First-principles data

r2SCAN predicts that the 237Np Mössbauer spectrum of Ce2Np2S7 [Imm2] has a mean isomer shift against NpAl2 of 8 mm/s.
r2SCAN gives the Mössbauer hyperfine parameters of 237Np in CaCs3Np2O9 [P3m1] a mean isomer shift against NpAl2 of -67 mm/s.